Simulation summary

| Crystal | Space group | Method | Result |
|---|---|---|---|
| Ra3Fe2O8 | R-3m | r2SCAN+U | hole eff. mass (ab plane) 7.7 mₑ; c-axis hole effective mass 0.67 mₑ |
| K3NaZn2Ge2 (potassium sodium zinc germanide) | Pm | r2SCAN | valence-band hole effective mass at an angle of 16° to c 0.59 mₑ; effective hole mass parallel to b 1.0 mₑ; hole effective mass mh* at 16° from the (100) normal 3.5 mₑ |
| Cs2AtBr7 | I4/mmm | r2SCAN+rVV10 | c-axis hole effective mass 0.096 mₑ |
| Fr5AgSb2 (francium silver antimonide) | R-3m | r2SCAN+rVV10 | hole eff. mass (ab plane) 0.81 mₑ; c-axis hole effective mass 0.88 mₑ |
| zinc tungstate | C2/c | r2SCAN+rVV10 | hole effective mass at 10° from the a axis 0.91 mₑ; effective mass of holes at 10° to the ab-plane normal 1.5 mₑ; effective hole mass parallel to b 4.5 mₑ |
| VCrO2Cl2 | Pmm2 | r2SCAN+U+rVV10 | hole effective mass along the a axis 2.4 mₑ; effective hole mass parallel to b 17 mₑ; c-axis hole effective mass 35 mₑ |
| Nd2H2I3Br | P3m1 | r2SCAN+rVV10 | hole eff. mass (ab plane) 1.4 mₑ; c-axis hole effective mass 1.8 mₑ |
| Ca2CN2F2 | P-3m1 | r2SCAN | hole eff. mass (ab plane) 4.5 mₑ |